DyPt2Si2 (I4/mmm, no. 139) was studied in DFT-r2SCAN, where its volume of the conventional unit cell (10 atoms) equals 170.2 Å³.

YPt3Ge (P4mm, no. 99) was studied in rev-vdW-DF2, where its volume of the unit cell (Z = 1) equals 95.00 Å³.

La3YBiSb3 (Amm2, no. 38) was studied in DFT-r2SCAN, where its unit cell volume (16 atoms) equals 549.4 Å³.

Within DFT-r2SCAN, SrRuVO6 (P3) is found to have a conventional cell volume of 120.1 Å³, a number of atoms in the cell of 9 and a volume per atom of 13.35 Å³.

K3PS3 (R3m, no. 160) was studied in DFT-r2SCAN, where its cell volume (hexagonal axes) equals 577.1 Å³ and its number of formula units Z equals 3.

Within DFT-r2SCAN, Na2HgS2 (Pbca, no. 61) is found to have a conventional cell volume (40 atoms) of 990.0 Å³.

Within rSCAN, TaPdRhAl (I4/mmm, no. 139) is found to have a volume of the conventional unit cell of 235.0 Å³, a number of formula units Z of 4 and a volume per atom of 14.69 Å³.

TlNbTeO6 (Ima2, no. 46) was studied in DFT-r2SCAN, where its unit cell volume equals 547.6 Å³, its number of formula units Z equals 4 and its volume per atom equals 15.21 Å³.